DFT results

HoIn3 [Pm-3m] was studied in GGA-PBE (remark: 4f moments left out), where its total magnetic moment equals 0.00 μB per formula unit.
Within r²SCAN+rVV10, CdCl4Cu2 [I-4] is found to have a total magnetic moment of 0.00 μB/formula unit.
SiPNCl6 [P-1] was studied in r²SCAN+rVV10, where its total magnetization equals 0.00 μB per formula unit.
Within r²SCAN+SOC, TiCo5 [Cmmm] (remark: doubtful) is found to have a net moment of 6.81 μB/formula unit.
Os2Sc3Si3 [Cmcm] was studied in r²SCAN, where its total magnetization per formula unit equals 0.00 μ_B.
K2GeF6 [P63mc] was studied in r²SCAN+rVV10, where its magnetic moment per formula unit equals 0.00 μB.
Within r²SCAN+rVV10, As2Ga12P9Sb [P31m] is found to have a magnetic moment of 0.00 μB/formula unit.
Within vdW-DF2, CrHf5N6 [C2/m] (remark: not the ground state) is found to have a net moment per formula unit of 2.16 μB.